Simulation summary

Nd3NbO7 in Cmcm
functional: DFT (r2SCAN)
remark: 4f levels left out
energy above hull (E_hull): 10 meV/atom
theoretical density: 6.72 g/cc

PdPuI6 in C2/m, no. 12
functional: r2SCAN+rVV10
maximum integrated spin magnetization within an atomic sphere: 4.49 μ_B

La3MnAlSe7 in P63, no. 173
functional: r2SCAN + spin-orbit coupling
anisotropy constant K: -0.070 MJ/m³
MAE: -0.13 meV per magnetic atom

C10H7Br5O2 in Cc, no. 9
functional: r2SCAN+rVV10
theoretical VBM–CBM gap: 3.3 eV